At the SG4 level, Ba3SiO [Imma, No. 74] shows a cell volume V of 589.7 Å³ and a number of atoms in the cell of 20.

At the r2SCAN level, PaV2Si2C [I4/mmm, No. 139] shows a cell volume V of 182.2 Å³, a number of atoms in the cell of 12 and a volume per atom of 15.18 Å³.

At the HSE06 level, SnAs2O7 [P63/m, No. 176] shows a unit cell volume (Z = 2) of 313.2 Å³.

At the r2SCAN+rVV10 level, Cs3Rb12Ga(BF4)Br9Cl6 [R3m, No. 160] shows a volume of the unit cell (hexagonal axes, Z = 3) of 3806 Å³.

According to PBEsol, GaAl3N4 [Pm, No. 6] has a cell volume of 85.51 Å³ and a number of formula units Z of 1.

According to SCAN, In3GaAs4 [P-43m] has a unit cell volume of 213.8 Å³ and a number of atoms in the cell of 8.

At the SevenNet-l3i5 (machine-learned potential) level, CuAl3As2Te2 [P-4m2, No. 115] shows a unit cell volume (8 atoms) of 206.0 Å³.

According to TM, magnesium hafnate (MgHfO3) [R-3, No. 148] has a cell volume (hexagonal axes, Z = 6) of 341.1 Å³.

At the r2SCAN+rVV10 level, TaMoTe4 [Pmn21, No. 31] shows a unit cell volume (12 atoms) of 312.5 Å³ and a volume per atom of 26.04 Å³.

According to LDA, Al2NP [R3m, No. 160] has a volume of the conventional unit cell (hexagonal axes, 12 atoms) of 175.5 Å³.

At the r2SCAN level, Sc4As2O [I4/mmm, No. 139] shows a unit cell volume of 247.5 Å³ and a number of atoms in the cell of 14.

At the r2SCAN level, Sr3Y2P4 [R3] shows a volume of the unit cell (hexagonal axes) of 2153 Å³ and a number of formula units Z of 9.